Simulation summary

At the Boltzmann equation in PET-MAD, on a structure that the potential relaxed and DFT didn't level, MgZn2As2O8 (P2_1/c) (temperature: 300) shows a ratio of coherences' conductivity κC to total lattice thermal conductivity at 300 K (Boltzmann equation, machine-learned force field) of 21.29 %, a 4ph share of the total scattering rate of heat-carrying phonons at 300 K (phonon BTE with an ML potential) of 12.7 %, a MFP below which phonons contribute 50% of κ_lat at 300 K (ML potential, BTE) of 7.8 nm, a lattice contribution to the a-axis thermal conductivity at 300 K (MLFF + BTE) of 2.26 W/mK, a κ_lat along the b axis at 300 K from the phonon Boltzmann equation with a machine-learned potential of 1.66 W/mK and a phonon thermal conductivity along the c axis at 300 K from the BTE with an ML potential of 1.75 W/mK.
At the Boltzmann equation in PET-MAD, on a structure that the potential relaxed and DFT didn't level, SnZnHg2Cs2As4 (C222) (temperature: 300) shows a ratio of coherences' conductivity κC to total lattice thermal conductivity at 300 K (Boltzmann equation, machine-learned force field) of 13.21 %, a 4ph share of the total scattering rate of heat-carrying phonons at 300 K (phonon BTE with an ML potential) of 20.8 %, a MFP below which phonons contribute 50% of κ_lat at 300 K (ML potential, BTE) of 8.2 nm, a lattice contribution to the a-axis thermal conductivity at 300 K (MLFF + BTE) of 0.72 W/mK, a κ_lat along the b axis at 300 K from the phonon Boltzmann equation with a machine-learned potential of 0.24 W/mK and a phonon thermal conductivity along the c axis at 300 K from the BTE with an ML potential of 0.85 W/mK.
According to Boltzmann equation in PET-MAD, on a structure that the potential relaxed and DFT didn't, GaBeB (F-43m) (temperature: 300) has a ratio of coherences' conductivity κC to total lattice thermal conductivity at 300 K (Boltzmann equation, machine-learned force field) of 1.05 %, a 4ph share of the total scattering rate of heat-carrying phonons at 300 K (phonon BTE with an ML potential) of 9.7 %, a MFP below which phonons contribute 50% of κ_lat at 300 K (ML potential, BTE) of 47.6 nm, a lattice contribution to the a-axis thermal conductivity at 300 K (MLFF + BTE) of 19.51 W/mK, a κ_lat along the b axis at 300 K from the phonon Boltzmann equation with a machine-learned potential of 19.51 W/mK and a phonon thermal conductivity along the c axis at 300 K from the BTE with an ML potential of 19.51 W/mK.
At the Boltzmann equation in PET-MAD, on a structure that the potential relaxed and DFT didn't level, ordered Mg0.25Zn0.75S (P-43m) (temperature: 300) shows a ratio of coherences' conductivity κC to total lattice thermal conductivity at 300 K (Boltzmann equation, machine-learned force field) of 1.62 %, a 4ph share of the total scattering rate of heat-carrying phonons at 300 K (phonon BTE with an ML potential) of 12.6 %, a MFP below which phonons contribute 50% of κ_lat at 300 K (ML potential, BTE) of 299.5 nm, a lattice contribution to the a-axis thermal conductivity at 300 K (MLFF + BTE) of 21.40 W/mK, a κ_lat along the b axis at 300 K from the phonon Boltzmann equation with a machine-learned potential of 21.40 W/mK and a phonon thermal conductivity along the c axis at 300 K from the BTE with an ML potential of 21.40 W/mK.